Formula, Space group, Functional, Shortest Be–N distance [Å], Shortest Li–N distance [Å]
monoclinic LiBeN, P2_1/c, r²SCAN, 1.62, 2.07